monoclinic Ga2Ag2SeS3 (C2, #5) by strained cells' levels (r2SCAN, without spin-orbit coupling) => electron deformation potential 5.8 eV
rhombohedral SnPb2CaTe4 (R-3m, #166), temperature: 900, bands: hse06, carriers: electrons, doping: 19 by strained cells' levels (r2SCAN, without spin-orbit coupling) => electron deformation potential 3.7 eV